Calculated properties

At the vdW-DF3-opt2 level, orthorhombic Sc2CoAs (Amm2) shows a unit-cell volume (Z = 2) of 136.7 Å³.
According to r2SCAN+rVV10, tetragonal AuTaSbS5 (P4/nmm) has a cell volume of 417.0 Å³ and a number of formula units Z of 2.
At the MACE-MPA-0 (machine-learned potential) level, tetragonal AgIn3P2Se2 (P-4m2) shows a cell volume (8 atoms) of 222.6 Å³.
At the PET-OMAD-S (machine-learned potential) level, YAg2In (Fm-3m) shows a cell volume V (16 atoms) of 325.2 Å³.
According to SevenNet-0 (machine-learned potential), Zr2CrMn2Fe (C2/m) has a conventional cell volume (12 atoms) of 175.1 Å³.
At the SevenNet-0 (machine-learned potential) level, cubic Sr2HfMoO6 (Fm-3m) shows a unit cell volume of 555.5 Å³, a number of formula units Z of 4 and a volume per atom of 13.89 Å³.
According to PET-OMat-S (machine-learned potential), tetragonal CoPt2Ni9 (P4/mmm) has a unit cell volume (Z = 1) of 140.2 Å³.
According to DFT (PBEsol), monoclinic Hg2Zn2SSe3 (Pm) has a cell volume of 197.7 Å³ and a number of formula units Z of 1.